- LaZnSbO in No. 129, Zn vacancy (V_Zn), optimal growth conditions for forming the defect: r2SCAN with HSE06 band edges formation energy for E_F in the middle of the band gap 0.22 eV
- BaY2Si2O7F2 in No. 2, Si vacancy (V_Si), 2i site, fractional coordinates 0.27, 0.93, 0.22, growth regime where this defect forms most readily: r2SCAN with HSE06 band edges (remark: further charges may be stable) formation energy for E_F in the middle of the band gap 3.52 eV
- KSrCoH6 in F-43m, interstitial K, in equilibrium with the phases into which the crystal would decompose: r2SCAN with HSE06 band edges formation energy for E_F in the middle of the band gap 0.07 eV
- magnesium silicon phosphide (MgSiP2) in No. 33, substitutional Li impurity at the Mg site (Li_Mg), optimal growth conditions for forming the defect: r2SCAN with HSE06 band edges (remark: further charges may be stable) formation energy for E_F in the middle of the band gap 0.41 eV
- LiGaW2O8 in No. 13, substitutional Si impurity at the Ga site (Si_Ga), optimal growth conditions for forming the defect: r2SCAN with HSE06 band edges (remark: further charges may be stable) formation energy for E_F in the middle of the band gap 0.39 eV
- PdTiO4 in No. 109, H interstitial (H_i), host decomposition products as atomic reservoirs: r2SCAN with HSE06 band edges (remark: further charges may be stable) formation energy for E_F in the middle of the band gap -0.09 eV
- AgPbAsS3 in P21/c, F on S's site, site 4e at 0.28 0.05 0.16, in the growth that favours it most: r2SCAN with HSE06 band edges (remark: further charges may be stable) formation energy for E_F in the middle of the band gap 0.89 eV
- AgCd2InS4 in No. 121, substitutional Mg impurity at the In site (Mg_In), optimal growth conditions for forming the defect: r2SCAN+rVV10 with HSE06 band edges formation energy for E_F in the middle of the band gap 0.62 eV
- Bi3InSn2Se8 in C2/m, Sn on Bi's site, site 2a at 0 0 0, in the growth that favours it most: r2SCAN+rVV10 with HSE06 band edges (remark: further charges may be stable) formation energy for E_F in the middle of the band gap 0.26 eV
- Sm2O2(CN2) in P-3m1, O vacancy, in the growth that favours it most: r2SCAN with HSE06 band edges (remark: further charges may be stable) formation energy for E_F in the middle of the band gap 0.96 eV
- ordered CuAlTe1.5S0.5 in No. 5, substitutional N impurity at the S site (N_S), optimal growth conditions for forming the defect: r2SCAN+rVV10 with HSE06 band edges formation energy for E_F in the middle of the band gap 1.73 eV
- Zn2SeS in P3m1, F on S's site, in the growth that favours it most: r2SCAN with HSE06 band edges formation energy for E_F in the middle of the band gap 1.14 eV
- 3R-tungsten diselenide, W antisite on the Se site (W_Se), 3a (0, 0, 0.42), allowed μ_i giving the lowest defect ΔH_f: r2SCAN+rVV10 with HSE06 band edges formation energy for E_F in the middle of the band gap 5.15 eV
- SrMg2As2 in No. 164, As vacancy (V_As), optimal growth conditions for forming the defect: r2SCAN+rVV10 with HSE06 band edges (remark: further charges may be stable) formation energy for E_F in the middle of the band gap 1.14 eV
- SrTiO3 in P4mm, interstitial H, in the growth that favours it most: r2SCAN with HSE06 band edges (remark: By its imaginary polar vibration the perfect crystal would distort at 0 K, and these numbers are for the undistorted form) formation energy for E_F in the middle of the band gap 0.46 eV
- witherite (barium carbonate) in No. 62, substitutional K impurity at the Ba site (K_Ba), optimal growth conditions for forming the defect: r2SCAN with HSE06 band edges (remark: further charges may be stable) formation energy for E_F in the middle of the band gap -0.75 eV